formula & symmetry & system & method & remark & result \\
\hline
Fe3Al9Si & P6_3/mmc & - & r²SCAN & - & Néel temperature 298 K; mean-field estimate of the ordering temperature 405 K; energy width of the spin-wave spectrum 240 meV \\
Ba3Au2Al3 & Cmcm & - & r²SCAN & - & E_f -0.50 eV atom⁻¹ \\
calcium(100) [Fm-3m] on a NbRuSb(100) [F-43m] substrate & - & - & r2SCAN+rVV10 & this method failed a lab check: work of separation & ideal work of separation 2.10 J/m2 \\
MnPt2O6 & P-31m & - & r2SCAN+SOC & - & m_orb(Mn) for M ∥ [120] 0.044 μ_B \\
BaSr & P-6m2 & - & r²SCAN & - & worst-axis resistivity scaling figure of merit ρ0 × λ 102 ×10⁻¹⁶ Ω m² \\
Sr3Ga4 & Immm & (001) surface, ending in Sr over Ga & r²SCAN & - & surface formation energy 0.40 J/m2 \\
Li8ThO6 & R-3 & - & r2SCAN shifted to the HSE06 gap & - & static refractive index n(0) 1.74; high-frequency relative permittivity 3.03; refractive index n (λ = 589 nm) 1.77; static electronic birefringence 0.040; birefringence value (Δn) at λ = 589 nm 0.043; Abbe number Vd 46 \\
Pd4SnSb3 & Imm2 & - & r²SCAN & - & volume-specific absorption cross-section σ_abs/V of a small sphere in H₂O (400–700 nm) 22 μm²/μm³; volume-specific absorption cross-section σ_abs/V of a small sphere in H₂O (700–1350 nm) 4.2 μm²/μm³ \\